B2 Be1 C2 (Pbcm, orthorhombic) was studied in PBEsol, quasi-harmonic to first order, at constant pressure, with the electrons' part, if any, where its heat capacity at constant pressure at 300 K by PBEsol equals 57.0 J/(mol K).
Ir4 Rh5 Ti1 (R-3m, rhombohedral) was studied in PBEsol, quasi-harmonic to first order, at constant pressure, with the electrons' part, if any, where its heat capacity at constant pressure at 300 K by PBEsol equals 246 J/(mol K).
Br3 Li2 Pr1 (R3m, rhombohedral) was studied in PBEsol, quasi-harmonic to first order, at constant pressure, where its heat capacity at constant pressure at 300 K by PBEsol equals 151.8 J/(mol K).
ThB12 (Fm-3m) was studied in PBEsol, quasi-harmonic to first order, at constant pressure, with the electrons' part, if any, where its heat capacity at constant pressure at 300 K by PBEsol equals 177 J/(mol K).
La1 Rh1 Si3 (I4mm, tetragonal) was studied in PBEsol, quasi-harmonic to first order, at constant pressure, with the electrons' part, if any, where its heat capacity at constant pressure at 300 K by PBEsol equals 115.0 J/(mol K).
Within PBEsol, quasi-harmonic to first order, at constant pressure, with the electrons' part, if any, Ge1 Sb1 Zr1 (P4/nmm, tetragonal) is found to have a heat capacity at constant pressure at 300 K by PBEsol of 73.2 J/(mol K).
B1 Hf1 Sc2 Sn1 (P4/mmm, tetragonal) was studied in PBEsol, quasi-harmonic to first order, at constant pressure, with the electrons' part, if any, where its heat capacity at constant pressure at 300 K by PBEsol equals 111.0 J/(mol K).
Within PBEsol, quasi-harmonic to first order, at constant pressure, with the electrons' part, if any, Ca5 Rh6 Sb6 (Im-3m, cubic) is found to have a heat capacity at constant pressure at 300 K by PBEsol of 415 J/(mol K).
B1 Ta1 (Pnma, orthorhombic) was studied in PBEsol, quasi-harmonic to first order, at constant pressure, where its heat capacity at constant pressure at 300 K by PBEsol equals 37.8 J/(mol K). Measurements on B1 Ta1 (CrB type, Cmcm) find a heat capacity of 47.34 J/(mol K).
Within PBEsol, quasi-harmonic to first order, at constant pressure, with the electrons' part, if any, Al7 Ni3 (Im-3m, cubic) is found to have a heat capacity at constant pressure at 300 K by PBEsol of 227 J/(mol K).
Within PBEsol, quasi-harmonic to first order, at constant pressure, with the electrons' part, if any, Ni1 P1 V1 (P-62m, hexagonal) is found to have a heat capacity at constant pressure at 300 K by PBEsol of 67.5 J/(mol K).
Within PBEsol, quasi-harmonic to first order, at constant pressure, with the electrons' part, if any, Al4 C1 S4 (I-4, tetragonal) is found to have a heat capacity at constant pressure at 300 K by PBEsol of 179.1 J/(mol K).